crystal  space group  case  observed  method  result
ordered Mg0.25Hg0.75Te  P-43m  -  -  PBEsol  softest optical mode frequency at q = 0 (negative if unstable) 18.85 cm^-1; directionally averaged linear coefficient of thermal expansion (CTE) at 300 K 4.584 ppm/K; average Grüneisen parameter at 300 K 0.470; isobaric heat capacity at 300 K 48.60 J/(mol K); S at 298.15 K 99.40 J/(mol K)
magnesium telluride (MgTe)  Fm-3m  -  MgTe (hexagonal, P63mc): standard entropy = 74.5 J/(mol K) (298 K)  r²SCAN+rVV10  50 K vibrational entropy 10.8 J/(mol K); 100 K vibrational entropy 30.8 J/(mol K); 200 K vibrational entropy 59.8 J/(mol K); 298 K vibrational entropy 78.6 J/(mol K); 600 K vibrational entropy 112.8 J/(mol K); 1000 K vibrational entropy 138.0 J/(mol K)
Te3V2  P21/m  -  -  r²SCAN  energy above hull (E_hull) 28 meV per atom; cohesive energy Ec 3.78 eV per atom; electronic density of states at the Fermi level N(EF) 0.16 per eV per atom; bare Sommerfeld coefficient 1.85 mJ/(mol K²); volumetric mass density 6.41 g/cc; formation energy per atom including spin-orbit coupling -0.544 eV per atom
FeO6Sr2Ta  P21/c  -  -  r²SCAN+U  constant-volume heat capacity at 50 K 39 J/(mol K); constant-volume heat capacity at 100 K 97 J/(mol K); constant-volume heat capacity at 200 K 168 J/(mol K); constant-volume heat capacity at 298 K 201 J/(mol K); constant-volume heat capacity at 600 K 235 J/(mol K); constant-volume heat capacity at 1000 K 244 J/(mol K)
Ca2La3Pt2  C2/m  -  -  r²SCAN  energy above hull (E_hull) 34 meV per atom; cohesive energy Ec 4.65 eV per atom; electronic density of states at the Fermi level N(EF) 0.70 per eV per atom; bare Sommerfeld coefficient 11.48 mJ/(mol K²); volumetric mass density 6.61 g/cc; formation energy per atom including spin-orbit coupling -0.732 eV per atom
PdPt2Te2  P-1  -  -  r²SCAN  energy above hull (E_hull) 118 meV per atom; cohesive energy Ec 4.22 eV per atom; electronic density of states at the Fermi level N(EF) 0.39 per eV per atom; bare Sommerfeld coefficient 4.55 mJ/(mol K²); volumetric mass density 12.39 g/cc; formation energy per atom including spin-orbit coupling -0.177 eV per atom
CN2Ti6  P42/mnm  -  -  r²SCAN  constant-volume heat capacity at 50 K 11.7 J/(mol K); constant-volume heat capacity at 100 K 61.2 J/(mol K); constant-volume heat capacity at 200 K 135.0 J/(mol K); constant-volume heat capacity at 298 K 171.9 J/(mol K); constant-volume heat capacity at 600 K 208.8 J/(mol K); constant-volume heat capacity at 1000 K 218.7 J/(mol K)
Co2VZn  P4/mmm  -  -  r²SCAN  energy above hull (E_hull) 42 meV per atom; cohesive energy Ec 4.01 eV per atom; electronic density of states at the Fermi level N(EF) 0.61 per eV per atom; bare Sommerfeld coefficient 5.72 mJ/(mol K²); volumetric mass density 8.24 g/cc
CoMn3O8  R-3m  -  -  r²SCAN+U+rVV10  constant-volume heat capacity at 50 K 16 J/(mol K); constant-volume heat capacity at 100 K 49 J/(mol K); constant-volume heat capacity at 200 K 140 J/(mol K); constant-volume heat capacity at 298 K 203 J/(mol K); constant-volume heat capacity at 600 K 270 J/(mol K); constant-volume heat capacity at 1000 K 288 J/(mol K)
Sr4P2Te  Fd-3m  -  -  r²SCAN+rVV10  constant-volume heat capacity at 50 K 72.8 J/(mol K); constant-volume heat capacity at 100 K 126.7 J/(mol K); constant-volume heat capacity at 200 K 158.9 J/(mol K); constant-volume heat capacity at 298 K 167.3 J/(mol K); constant-volume heat capacity at 600 K 172.9 J/(mol K); constant-volume heat capacity at 1000 K 173.6 J/(mol K)
Ag3F7Y  Cm  -  -  r²SCAN  energy above hull (E_hull) 70 meV per atom; cohesive energy Ec 4.07 eV per atom; electronic density of states at the Fermi level N(EF) 0.46 per eV per atom; bare Sommerfeld coefficient 11.9 mJ/(mol K²); volumetric mass density 5.45 g/cc
C4MoTi2W  P2/m  -  -  PBEsol+DMFT  electronic specific heat coefficient 6.040 mJ/(mol K²)
FeHf5Sn3  P63/mcm  -  -  r²SCAN  energy above hull (E_hull) 34 meV per atom; cohesive energy Ec 5.51 eV per atom; electronic density of states at the Fermi level N(EF) 0.57 per eV per atom; bare Sommerfeld coefficient 12.06 mJ/(mol K²); volumetric mass density 11.78 g/cc; formation energy per atom including spin-orbit coupling -0.373 eV per atom
Al2Cu4MgZn  P4/mmm  -  -  r²SCAN  energy above hull (E_hull) 56 meV per atom; cohesive energy Ec 3.42 eV per atom; electronic density of states at the Fermi level N(EF) 0.19 per eV per atom; bare Sommerfeld coefficient 3.52 mJ/(mol K²); volumetric mass density 6.25 g/cc
Bi2In2La5  Cmce  -  -  r²SCAN+rVV10  energy above hull (E_hull) 0.0 meV per atom; cohesive energy Ec 4.40 eV per atom; electronic density of states at the Fermi level N(EF) 0.70 per eV per atom; bare Sommerfeld coefficient 14.94 mJ/(mol K²); volumetric mass density 7.24 g/cc; formation energy per atom including spin-orbit coupling -0.892 eV per atom
CoMg4Ni  F-43m  double counting: fixed, bands: r2scan, kelvin: 600  -  r²SCAN+DMFT at 600 K with a fixed double counting  DMFT magnetic-ion character of the band-edge states (lesser of the two edge values, 0 if there is no gap or a broad band defines it) 0.00 %; electronic heat capacity coefficient by DMFT 15.6 mJ/(mol K²)
B2In2MgO6  P-1  -  -  r²SCAN  constant-volume heat capacity at 50 K 32 J/(mol K); constant-volume heat capacity at 100 K 80 J/(mol K); constant-volume heat capacity at 200 K 146 J/(mol K); constant-volume heat capacity at 298 K 185 J/(mol K); constant-volume heat capacity at 600 K 238 J/(mol K); constant-volume heat capacity at 1000 K 258 J/(mol K)
CrV  Pm-3m  -  -  LDA  directionally averaged linear coefficient of thermal expansion (CTE) at 300 K 6.756 ppm/K; average Grüneisen parameter at 300 K 1.605; isobaric heat capacity at 300 K 45.58 J/(mol K); S at 298.15 K 46.82 J/(mol K)
Hf2P4Pd4Zr  Pm  -  -  r²SCAN  energy above hull (E_hull) 12 meV per atom; cohesive energy Ec 5.42 eV per atom; electronic density of states at the Fermi level N(EF) 0.10 per eV per atom; bare Sommerfeld coefficient 2.5 mJ/(mol K²); volumetric mass density 9.03 g/cc; formation energy per atom including spin-orbit coupling -1.020 eV per atom
Li2Sn2Zn  I41/amd  -  -  r²SCAN  energy above hull (E_hull) 0.0 meV per atom; cohesive energy Ec 2.55 eV per atom; electronic density of states at the Fermi level N(EF) 0.08 per eV per atom; bare Sommerfeld coefficient 1.00 mJ/(mol K²); volumetric mass density 5.18 g/cc; formation energy per atom including spin-orbit coupling -0.324 eV per atom
B2CuLa2NiRh4  I4/mmm  -  -  PBEsol+DMFT  electronic specific heat coefficient 16.65 mJ/(mol K²)
Al2GaZn2  I4/mmm  -  -  a learned potential, harmonic, on a structure that the potential relaxed and DFT didn't  upper-to-lower edge frequency ratio of the lowest phonon band gap (machine-learning potential, 1 if no gap) 1; zero-point energy from a machine-learned potential 26.1 meV per atom; S_vib (298 K, MLIP) 190.5 J/(mol K)
niobium monosulfide (NbS)  P-6m2  biaxially strained by +1% in the (10-10) plane  -  PBEsol+DMFT  electronic specific heat coefficient 3.748 mJ/(mol K²)
Pd2RhZn3Zr3  P-62m  -  -  r²SCAN  energy above hull (E_hull) 40 meV per atom; cohesive energy Ec 4.51 eV per atom; electronic density of states at the Fermi level N(EF) 0.64 per eV per atom; bare Sommerfeld coefficient 13.59 mJ/(mol K²); volumetric mass density 8.54 g/cc